DFT results

Task: estimate the SCAN0 result for SrNiO3 (strontium nickelate) (P63mc, hexagonal) (-2.25% biaxial strain in the (11-20) plane).
Answer: theoretical minimum direct band gap 4.199 eV

Q: What does HISS+SOC give for AgAlGa4Se8 (P-42m, tetragonal)?
A: The theoretical minimum direct band gap is 2.114 eV.

Q: What does HISS give for Ag2GeSSe2 (Cmc21)?
A: The theoretical minimum direct band gap is 1.762 eV.

Task: estimate the HSE06@PBE result for AlGa2P3 (Cm, monoclinic).
Answer: theoretical minimum direct band gap 2.495 eV

Q: What does SCAN give for Al4As2GaInP4 (Cm, monoclinic) (+4.5% uniaxial strain along [001])?
A: The theoretical minimum direct band gap is 1.635 eV.

Q: What does HSE06+D3 give for SnTiBr6 (C2/m)?
A: The theoretical minimum direct band gap is 1.437 eV, the VRH shear modulus G is 8.82 GPa, the Young's modulus (Voigt–Reuss–Hill average) is 22.20 GPa and the Hill-averaged Poisson ratio is 0.258.

Q: What does HSE03 give for a slab cut parallel to the (11-20) plane of Mg2PbS3 (about 8 Å thick (on the ordered crystal's own axes), with Sn for the outermost Pb)?
A: The theoretical minimum direct band gap is 2.080 eV.

Task: estimate the r²SCAN result for GeH6K2 (P-3m1, trigonal) (on the lattice of K2SiH6).
Answer: theoretical minimum direct band gap 1.452 eV

Q: What does HSE06 give for CdInAlSe4 (I-4)?
A: The theoretical minimum direct band gap is 2.365 eV.

Task: estimate the HISS result for In2Al4N3P3 (P3m1).
Answer: theoretical minimum direct band gap 0.831 eV and directionally averaged hole effective mass (harmonic mean) 0.425 m₀

Q: What does DD-RSH-CAM+SOC give for BrLuMoO4 (P-1, triclinic) (-0.8% uniaxial strain along [001])?
A: The theoretical minimum direct band gap is 4.455 eV.

Task: estimate the DD-RSH-CAM result for chalcopyrite BCuSe2 (I-42d, tetragonal) (at 6 GPa).
Answer: theoretical minimum direct band gap 2.440 eV

Task: estimate the DD-RSH-CAM result for C7H6N4S (P-1) (at 1.5 GPa).
Answer: theoretical minimum direct band gap 4.077 eV

Q: What does HSE06 give for As4BeSn2Zn (I-4, tetragonal) (on the lattice of BeCdSn2As4)?
A: The theoretical minimum direct band gap is 0.888 eV.

Task: estimate the PBEsol result for Cs2ThBr5I (I4mm).
Answer: theoretical minimum direct band gap 3.637 eV

Q: What does PBEsol0 give for BeSe (beryllium selenide) (P42/mnm, tetragonal) (+2% uniaxial strain along [001])?
A: The theoretical minimum direct band gap is 4.612 eV, the strain energy per atom is 2.845 meV atom⁻¹ and the uniaxial stress (tension positive) is 2.731 GPa.
As measured, unstrained BeSe (zincblende, F-43m) has a smallest direct gap of 5.5 eV (direct gap at zone centre).